Q: What does r²SCAN give for CoRh3 (space group Pm-3m)?
A: The magnetic moment is 3.8 μB per formula unit.

Task: estimate the r²SCAN result for Cu3GaO6 (space group Pc).
Answer: magnetic moment 0.00 μB per formula unit

Q: What does r²SCAN+rVV10 give for rhodium ditelluride (space group C2/m)?
A: The magnetic moment is 0.00 μB per formula unit.

Q: What does r²SCAN give for Pu2Y (space group P6/mmm)?
A: The magnetic moment is 0.00 μB per formula unit.

Q: What does r²SCAN+U give for SnMn2CaO6 (space group R3)?
A: The magnetic moment is 8.0 μB per formula unit.

Task: estimate the PBE+D3 result for NaV2O4 (space group C2/c) (remark: in its own antiferromagnetic order).
Answer: magnetic moment 0.00 μB per formula unit

Task: estimate the r²SCAN result for BiRbGeS4 (space group P21/c).
Answer: magnetic moment 0.00 μB per formula unit

Q: What does r²SCAN+rVV10 give for PdI2Br (space group Fddd)?
A: The magnetic moment is 0.00 μB per formula unit.

Task: estimate the r²SCAN+U result for Al2MnCoBa2F14 (space group C2/c).
Answer: magnetic moment 2.0 μB per formula unit

Q: What does HSE give for InNi4 (space group Imma) (remark: another spin order may be lower)?
A: The magnetic moment is 2.57 μB per formula unit.

Q: What does GGA-PBE give for LaLi3As2 (space group P-3m1)?
A: The magnetic moment is 0.00 μB per formula unit.

Task: estimate the r²SCAN+rVV10 result for Mo7Sb8S14 (space group P3).
Answer: magnetic moment 0.00 μB per formula unit

Q: What does r²SCAN+rVV10 give for BiNa2Rb (space group P63/mmc)?
A: The magnetic moment is 0.00 μB per formula unit.

Q: What does r²SCAN+rVV10 give for CrTe3Se8 (space group P-3m1) (remark: another spin order may be lower)?
A: The magnetic moment is 2.06 μB per formula unit.

Task: estimate the rev-vdW-DF2 result for cesium hexachlorotantalate (space group C2/c).
Answer: magnetic moment 0.00 μB per formula unit

Q: What does GGA-PBE give for Lu4Cr3Ga16 (space group P4/mmm) (remark: another spin order may be lower)?
A: The magnetic moment is 7.96 μB per formula unit.

Q: What does r²SCAN give for La8S (space group P-62m)?
A: The magnetic moment is 0.00 μB per formula unit.

Task: estimate the r²SCAN result for Pb2Er4C (space group I4/mmm) (remark: 4f moments left out).
Answer: magnetic moment 0.00 μB per formula unit

Q: What does r²SCAN+rVV10 give for GaSc4S6 (space group Cmcm)?
A: The magnetic moment is 0.00 μB per formula unit.

Q: What does GGA-PBE give for IrNiLuB (space group P3212)?
A: The magnetic moment is 0.00 μB per formula unit.

Task: estimate the r²SCAN+rVV10 result for 2H-tantalum disulfide.
Answer: magnetic moment 0.00 μB per formula unit

Q: What does WC give for Re2V (space group Fd-3m) (remark: another spin order may be lower)?
A: The magnetic moment is 0.98 μB per formula unit.

Task: estimate the HSEsol result for FeNaCs2H6 (space group P-3m1) (remark: other calculations of this phase find no net moment).
Answer: magnetic moment 1.0 μB per formula unit

Q: What does GGA-PBE give for HfCrNO (space group R3m) (remark: another spin order may be lower)?
A: The magnetic moment is 1.00 μB per formula unit.